LuGeTe₃ [#162]; rev-vdW-DF2; elastic stiffness coefficient c13 10.23 GPa; elastic stiffness coefficient c33 30.53 GPa; elastic stiffness coefficient c44 10.04 GPa; VRH Poisson's ratio 0.255
strontium bromate [#9]; DFT (r2SCAN); calculated smallest valence-to-conduction band separation at the same k-point 4.93 eV
Rb₂MnCr₂Se₆ [#12]; r2SCAN+rVV10; saturation magnetization 0.37 T
Zn₂AlO₂N [#36], zinc vacancy defect (Vac_Zn), atomic chemical potentials pinned by the products of host decomposition; r2SCAN with HSE06 band edges; formation energy at the VBM for charge state +4 4.96 eV; formation energy at the VBM for charge state +2 4.74 eV; formation energy at the VBM for charge state +1 5.21 eV; formation energy at the VBM for charge state -1 5.96 eV
GdMnCl₆ [#5]; hybrid DFT (HSE06); max abs(m) in Gd atomic spheres 6.95 μB; max abs(m) in Mn atomic spheres 3.73 μB
BaSr₂CoSi₂O₈ [#164]; MACE-MPA-0 (machine-learned potential); lowest optical phonon frequency at Γ (imaginary shown as negative) -60.74 cm-1
Fe₆₆Co₂₄B₁₀ glass (at.%); DFT (r2SCAN) (remark: a learned potential made the glass); specific heat capacity in the harmonic approximation at 500 K 0.458 J/g·K; specific heat capacity in the harmonic approximation at 600 K 0.464 J/g·K
lanthanum zirconate (110) covered by erbium antimonide (100); r2SCAN+rVV10; minimum atom–atom distance between film and substrate 2.09 Å; interface dipole Δ 1.11 eV
BaBi₂O₆ [#162], substitutional cobalt on the bismuth site (Co_Bi); r2SCAN with HSE06 band edges (remark: further charges may be stable); no. of unpaired electrons for defect charge +1 3; no. of unpaired electrons for defect charge 0 2; no. of unpaired electrons for defect charge -1 1
Zr₆AgBi₂ [#189]; DFT (r2SCAN); formation energy from the elements -0.29 eV per atom
rhodium trifluoride [#167], interstitial hydrogen (Hᵢ); hybrid DFT (HSE06); (0/+1) thermodynamic transition level above the valence band edge 2.36 eV; (0/+1) thermodynamic transition level below the conduction band edge 0.79 eV
h-MnScO₃; r2SCAN+U; ΔE_hull 0.0 meV atom⁻¹; density 4.47 g/cm3 [measured: density = 4.48 g/cm³ (hexagonal, LuMnO3 type, X-ray)]
MnCoB [#69]; DFT (r2SCAN); ε_2^inter(3 eV) 16; ε_2^inter(5 eV) 9.7
hafnium diantimonide [#129], shear strain of +6.75% between the [110] and [001] directions; PET-OMAD-S (machine-learned potential) (remark: without LO-TO splitting); maximum zone-center phonon frequency (no LO-TO splitting) 204 cm-1
Tl₃U₂VSe₆ [#12]; r2SCAN+rVV10; absolute value of the spin moment μ_S at the U site (SOC included) 2.23 μB; absolute value of the spin moment μ_S at the V site (SOC included) 2.48 μB; net spin moment μ_S from a spin-orbit calculation 7.76 μB per formula unit
InAl₅PSb₅ [#156]; DFT (PBEsol); formation energy from the elements -0.13 eV per atom
TiV₂O₆ [#8]; r2SCAN+U and HSE06 (remark: signs depend on the cell's orientation); e31 coefficient -0.55 C m⁻²; e32 coefficient -0.61 C m⁻²; e33 coefficient -1.82 C m⁻²; e35 coefficient -0.48 C m⁻²
C₂₄H₂₀ClNO₂Se₂ [#2]; HSE06+D3(BJ); volume 11.0 Å3/atom
hcp aluminum [#194], ε_[0001] = +1.6%, uniaxial; vdW-DF2 (remark: doubtful); energy relative to the unstrained structure 0.807 meV atom⁻¹
V₂O₂(AsO₄) [#19]; r2SCAN+U; hydrostatic pressure coefficient of the energy gap -10.9 meV/GPa; calculated bandgap volume deformation potential α_V 1.36 eV; calculated slope of the minimum direct gap vs. ln(V/V_0) 1.06 eV; volume dependence of the magnetic moment, ∂ln m/∂ln V 0.11; B 125 GPa
Gd₆WO₁₂ [#148]; DFT (r2SCAN); electron effective mass 9.90 m_e
YGe(010) contact on lanthanum yttrium oxide (100); r2SCAN+rVV10 with HSE06 band edges (remark: this method failed a lab check: a barrier's change between two metals on one substrate); Schottky barrier height for electrons 2.25 eV; Schottky barrier height for holes 4.10 eV
La₂Ir₅Si₄ [#69]; DFT (r2SCAN); σ_abs/V for a small spherical nanoparticle in water at λ = 400–700 nm 18 μm²/μm³; σ_abs/V for a small spherical nanoparticle in water at λ = 700–1350 nm 4.6 μm²/μm³
YTc₂O₈ [#164]; r2SCAN+rVV10; volume 14.9 Å3/atom